First-principles data

- BaFeZnGa2 (space group P4/mmm): r2SCAN E_hull 132 meV/atom, cohesive energy (E_coh) 3.02 eV/atom, total DOS at the Fermi energy 0.14 per eV per atom, unenhanced Sommerfeld coefficient γ 1.60 mJ/(mol K²), calculated density 6.11 g/cc
- Sn8PtY4 (space group No. 25): r2SCAN E_hull 52 meV/atom, cohesive energy (E_coh) 4.38 eV/atom, total DOS at the Fermi energy 0.35 per eV per atom, unenhanced Sommerfeld coefficient γ 10.7 mJ/(mol K²), calculated density 7.47 g/cc, energy of formation including the spin-orbit interaction -0.661 eV/atom
- Sc3Te (space group No. 11): r2SCAN E_hull 99 meV/atom, cohesive energy (E_coh) 4.19 eV/atom, total DOS at the Fermi energy 0.55 per eV per atom, unenhanced Sommerfeld coefficient γ 5.16 mJ/(mol K²), calculated density 4.47 g/cc, energy of formation including the spin-orbit interaction -0.593 eV/atom
- Cu7Au3Al4 (space group C2/m): r2SCAN E_hull 73 meV/atom, cohesive energy (E_coh) 3.89 eV/atom, total DOS at the Fermi energy 0.28 per eV per atom, unenhanced Sommerfeld coefficient γ 9.4 mJ/(mol K²), calculated density 9.82 g/cc, energy of formation including the spin-orbit interaction -0.195 eV/atom
- ZnSrIO6 (space group No. 149): r2SCAN E_hull 68 meV/atom, cohesive energy (E_coh) 3.67 eV/atom, total DOS at the Fermi energy 0.59 per eV per atom, unenhanced Sommerfeld coefficient γ 12.51 mJ/(mol K²), calculated density 4.97 g/cc, energy of formation including the spin-orbit interaction -1.264 eV/atom
- V3CrMgS8 (space group No. 160): r2SCAN E_hull 39 meV/atom, cohesive energy (E_coh) 4.45 eV/atom, total DOS at the Fermi energy 0.45 per eV per atom, unenhanced Sommerfeld coefficient γ 13.9 mJ/(mol K²), calculated density 3.32 g/cc
- Zn3Rh4Hf (space group No. 123): r2SCAN E_hull 0.0 meV/atom, cohesive energy (E_coh) 4.78 eV/atom, total DOS at the Fermi energy 0.33 per eV per atom, unenhanced Sommerfeld coefficient γ 6.16 mJ/(mol K²), calculated density 11.52 g/cc, energy of formation including the spin-orbit interaction -0.709 eV/atom
- Tb6FeSb2 (space group P-62m): r2SCAN+rVV10 E_hull 26 meV/atom, total DOS at the Fermi energy 0.74 per eV per atom, unenhanced Sommerfeld coefficient γ 15.66 mJ/(mol K²), calculated density 8.57 g/cc, total magnetic moment without the 4f contribution 0.50 μB per formula unit, energy of formation including the spin-orbit interaction -0.654 eV/atom
- Ru4TiHf3 (space group No. 47): r2SCAN E_hull 25 meV/atom, cohesive energy (E_coh) 6.95 eV/atom, total DOS at the Fermi energy 0.20 per eV per atom, unenhanced Sommerfeld coefficient γ 3.76 mJ/(mol K²), calculated density 12.6 g/cc, energy of formation including the spin-orbit interaction -0.840 eV/atom
- GaIrTh (space group No. 189): r2SCAN E_hull 0.0 meV/atom, cohesive energy (E_coh) 6.29 eV/atom, total DOS at the Fermi energy 0.57 per eV per atom, unenhanced Sommerfeld coefficient γ 4.05 mJ/(mol K²), calculated density 13.31 g/cc, energy of formation including the spin-orbit interaction -0.989 eV/atom
- Cu4Ca2GeAs3 (space group No. 115): r2SCAN E_hull 25 meV/atom, cohesive energy (E_coh) 3.78 eV/atom, total DOS at the Fermi energy 0.29 per eV per atom, unenhanced Sommerfeld coefficient γ 6.8 mJ/(mol K²), calculated density 6.02 g/cc
- CaY2Mg3 (space group P4/mmm): r2SCAN E_hull 7 meV/atom, cohesive energy (E_coh) 2.68 eV/atom, total DOS at the Fermi energy 0.88 per eV per atom, unenhanced Sommerfeld coefficient γ 12.48 mJ/(mol K²), calculated density 2.79 g/cc
- Ag6Au5Sn (space group Immm): r2SCAN E_hull 26 meV/atom, cohesive energy (E_coh) 3.19 eV/atom, total DOS at the Fermi energy 0.26 per eV per atom, unenhanced Sommerfeld coefficient γ 7.4 mJ/(mol K²), calculated density 13.57 g/cc, energy of formation including the spin-orbit interaction -0.051 eV/atom
- InPd6Sc (space group No. 123): r2SCAN E_hull 7 meV/atom, cohesive energy (E_coh) 4.56 eV/atom, total DOS at the Fermi energy 0.68 per eV per atom, unenhanced Sommerfeld coefficient γ 12.88 mJ/(mol K²), calculated density 10.46 g/cc
- AlGa2PdSc4 (space group No. 166): r2SCAN E_hull 80 meV/atom, cohesive energy (E_coh) 4.34 eV/atom, total DOS at the Fermi energy 0.51 per eV per atom, unenhanced Sommerfeld coefficient γ 9.68 mJ/(mol K²), calculated density 5.02 g/cc
- Pu2Se3 (space group Pnma): r2SCAN+rVV10 E_hull 0.0 meV/atom, cohesive energy (E_coh) 5.03 eV/atom, total DOS at the Fermi energy 0.05 per eV per atom, unenhanced Sommerfeld coefficient γ 0.60 mJ/(mol K²), calculated density 9.41 g/cc, energy of formation including the spin-orbit interaction -1.884 eV/atom